First-principles data

r²SCAN gives monoclinic NbCa3O6 in P2_1/c (remark: In frozen waves, with the same functional and other k-points, the mode nearest to the one at 319i cm⁻¹ lies at 286i, so that frequency is doubtful; In frozen waves, with the same functional and other k-points, the mode nearest to the one at 130i cm⁻¹ lies at 113i, so that frequency is doubtful) a K0 of 117 GPa.